Computed values

| Compound | Space group | System | Functional | Cubic anharmonic force as a percentage of the harmonic force at classical thermal displacements | Four-phonon percentage of the total scattering rate of heat-carrying phonons | Percentage contribution of tunneling to thermal conductivity |
|---|---|---|---|---|---|---|
| AuCuS2Se2 | P21/m, no. 11 | evaluated at temperature T = 600 K | r2SCAN meta-GGA | 27 | 14 | 7 |
| BiCoTi | F-43m, no. 216 | evaluated at temperature T = 600 K | r2SCAN meta-GGA | 20 | 20 | 1 |
| O5Sc2Ti | Cmc21, no. 36 | evaluated at temperature T = 600 K | r2SCAN meta-GGA | 19 | 15 | 22 |
| BS3Sm | Pna21, no. 33 | evaluated at temperature T = 300 K | r2SCAN meta-GGA | 16 | 16 | 12 |
| Ba3CaO6Sr2 | C2/m, no. 12 | evaluated at temperature T = 300 K | r2SCAN meta-GGA | 17 | 12 | 19 |
| double perovskite DyO6RuSr2 | - | evaluated at temperature T = 600 K | r2SCAN meta-GGA | 21 | 17 | 31 |
| barium hexafluoroantimonate | P-1, no. 2 | evaluated at temperature T = 300 K | r²SCAN+rVV10 | 17 | 16 | 20 |
| Ba2LaFeO6 | Fm-3m | at 600 K | r²SCAN+U | 21 | 29 | 24 |
| Ni2O5Sr3 | Immm, no. 71 | evaluated at temperature T = 600 K | r²SCAN+U | 24 | 15 | 12 |
| Mo9Se11 | P63/m, no. 176 | evaluated at temperature T = 300 K | r2SCAN meta-GGA | 17 | 2 | 7 |
| PrTbYb2S6 | P21/m | at 600 K | r²SCAN+rVV10 | 27 | 9 | 9 |
| Ag2FeGaO4 | P-3m1 | at 600 K | r²SCAN+U | 24 | 20 | 4 |